Simulation summary

HfSiS (P4/nmm); DFT-r2SCAN; cell volume V: 99.78 Å³; number of atoms in the cell: 6